Formula; Space group; System; Method; Remark; Result
tetragonal BaLa2ZnS5; I4/mcm; holes; r²SCAN+SOC; -; "Seebeck coefficient at 600 K (doping 1e+18 per cm³) 640 μV/K; Seebeck coefficient at 600 K (doping 1e+19 per cm³) 443 μV/K; Seebeck coefficient at 600 K (doping 1e+20 per cm³) 254 μV/K; Seebeck coefficient at 600 K (doping 1e+21 per cm³) 96 μV/K"
CaCl2·6H2O; P321; holes; HSE06+SOC; -; "Seebeck coefficient at 600 K (doping 1e+18 per cm³) 766 μV/K; Seebeck coefficient at 600 K (doping 1e+19 per cm³) 567 μV/K; Seebeck coefficient at 600 K (doping 1e+20 per cm³) 369 μV/K; Seebeck coefficient at 600 K (doping 1e+21 per cm³) 172 μV/K"
monoclinic tricalcium divanadate; C2/m; holes; r²SCAN+SOC; -; "Seebeck coefficient at 600 K (doping 1e+18 per cm³) 786 μV/K; Seebeck coefficient at 600 K (doping 1e+19 per cm³) 587 μV/K; Seebeck coefficient at 600 K (doping 1e+20 per cm³) 390 μV/K; Seebeck coefficient at 600 K (doping 1e+21 per cm³) 202 μV/K"
monoclinic Cu3AsSe3S; Cm; holes; r²SCAN+SOC; The undoped crystal's own electrons and holes change the coefficient by 10 μV/K or more up to 10²¹ per cm³ at 300 K, up to 10²¹ at 600 K and up to 10²¹ at 900 K, and the second set's often at heavier doping and lower temperature too. Those values hang on the overlap, and on giving electrons and holes the same relaxation time. r2SCAN can close a real gap. HSE06 gives these bands no gap; "Seebeck coefficient at 600 K (doping 1e+18 per cm³) 40 μV/K; Seebeck coefficient at 600 K (doping 1e+19 per cm³) 41 μV/K; Seebeck coefficient at 600 K (doping 1e+20 per cm³) 43 μV/K; Seebeck coefficient at 600 K (doping 1e+21 per cm³) 51 μV/K"
CdO; P63mc; electrons; HSE06+SOC; -; "Seebeck coefficient at 600 K (doping 1e+18 per cm³) -353 μV/K; Seebeck coefficient at 600 K (doping 1e+19 per cm³) -171 μV/K; Seebeck coefficient at 600 K (doping 1e+20 per cm³) -56 μV/K"
trigonal Bi4As2S3; P-3m1; holes; r²SCAN+SOC; The undoped crystal's own electrons and holes change the coefficient by 10 μV/K or more up to 10¹⁹ per cm³ at 300 K, up to 10²⁰ at 600 K and up to 10²⁰ at 900 K, and the second set's often at heavier doping and lower temperature too. Those values hang on the gap, and on giving electrons and holes the same relaxation time. r2SCAN usually makes a gap too narrow. HSE06 gives these bands a gap of 0.10 eV; "Seebeck coefficient at 600 K (doping 1e+19 per cm³) 70 μV/K; Seebeck coefficient at 600 K (doping 1e+20 per cm³) 193 μV/K; Seebeck coefficient at 600 K (doping 1e+21 per cm³) 116 μV/K"
triclinic Y2SiO4(CO3); P-1; electrons; r²SCAN+SOC; -; "Seebeck coefficient at 600 K (doping 1e+18 per cm³) -790 μV/K; Seebeck coefficient at 600 K (doping 1e+19 per cm³) -591 μV/K; Seebeck coefficient at 600 K (doping 1e+20 per cm³) -393 μV/K; Seebeck coefficient at 600 K (doping 1e+21 per cm³) -192 μV/K"
trigonal AgScP2S6; P-31c; electrons; HSE06+SOC; -; "Seebeck coefficient at 600 K (doping 1e+18 per cm³) -766 μV/K; Seebeck coefficient at 600 K (doping 1e+19 per cm³) -568 μV/K; Seebeck coefficient at 600 K (doping 1e+20 per cm³) -369 μV/K; Seebeck coefficient at 600 K (doping 1e+21 per cm³) -164 μV/K"
hexagonal YPtAs; P63/mmc; electrons; r²SCAN+SOC; The undoped crystal's own electrons and holes change the coefficient by 10 μV/K or more up to 10²¹ per cm³ at 300 K, up to 10²¹ at 600 K and up to 10²¹ at 900 K, and the second set's often at heavier doping and lower temperature too. Those values hang on the overlap, and on giving electrons and holes the same relaxation time. r2SCAN can close a real gap; "Seebeck coefficient at 600 K (doping 1e+18 per cm³) -13 μV/K; Seebeck coefficient at 600 K (doping 1e+19 per cm³) -13 μV/K; Seebeck coefficient at 600 K (doping 1e+20 per cm³) -13 μV/K; Seebeck coefficient at 600 K (doping 1e+21 per cm³) -8 μV/K"
tetragonal VBO4; I-4; electrons; HSE06+SOC; -; "Seebeck coefficient at 600 K (doping 1e+18 per cm³) -838 μV/K; Seebeck coefficient at 600 K (doping 1e+19 per cm³) -640 μV/K; Seebeck coefficient at 600 K (doping 1e+20 per cm³) -442 μV/K; Seebeck coefficient at 600 K (doping 1e+21 per cm³) -247 μV/K"
ZnMo2O7; P21; electrons; HSE06+SOC; The electrons are so heavy that they may hop rather than move in bands, which the calculation assumes; "Seebeck coefficient at 600 K (doping 1e+18 per cm³) -824 μV/K; Seebeck coefficient at 600 K (doping 1e+19 per cm³) -626 μV/K; Seebeck coefficient at 600 K (doping 1e+20 per cm³) -428 μV/K; Seebeck coefficient at 600 K (doping 1e+21 per cm³) -233 μV/K"
SbAsTeSe2; R3m; electrons; HSE06+SOC; -; "Seebeck coefficient at 600 K (doping 1e+18 per cm³) -283 μV/K; Seebeck coefficient at 600 K (doping 1e+19 per cm³) -188 μV/K; Seebeck coefficient at 600 K (doping 1e+20 per cm³) -109 μV/K"